{"formula": "monoclinic RhSc2GeSi", "sg": "C2/m", "case": "neutral Ge vacancy, 30-atom supercell", "xc": "HSE06", "DOS near EF (about ±0.4 eV) [states/eV per atom]": 0.461}
{"formula": "L12 Ni3Cr", "sg": "Pm-3m", "case": "Mn dopant on a Cr site, substitution level 1/8", "xc": "LDA (VWN)", "DOS near EF (about ±0.4 eV) [states/eV per atom]": 1.214, "spin polarisation in the vicinity of the Fermi level [%]": 61.17, "total spin moment per cell [μB]": 17.91, "largest atomic spin magnetic moment [μB]": 3.205}
{"formula": "tetragonal barium scandium bismuth oxide (Ba7ScBi2O2)", "sg": "I4/mmm", "case": "cell parameters taken from Ba7GaBi2O2", "xc": "vdW-DF-cx", "DOS near EF (about ±0.4 eV) [states/eV per atom]": 0.866}
{"formula": "cubic Ta4SiSe8", "sg": "F-43m", "xc": "optB88-vdW", "DOS near EF (about ±0.4 eV) [states/eV per atom]": 0.586}